Compound  Symmetry  Theory  Result
PdGeSe  Pca21  r2SCAN+rVV10  mass density 7.72 g/cm^3; energy above the lowest-energy combination of other phases -32 meV atom⁻¹; E_coh per atom 4.19 eV atom⁻¹
Nb3Ni4Ge2Sb2  Pmm2  r2SCAN meta-GGA  mass density 7.76 g/cm^3; E_coh per atom 4.97 eV atom⁻¹; N(EF) 0.46 per eV per atom
praseodymium actinium nitride (PrAcN2)  Pna21  r2SCAN meta-GGA  mass density 7.15 g/cm^3; energy above the lowest-energy combination of other phases 35 meV atom⁻¹
LaI  P63/mmc  r2SCAN+rVV10  mass density 6.73 g/cm^3; E_coh per atom 4.13 eV atom⁻¹; N(EF) 0.447 per eV per atom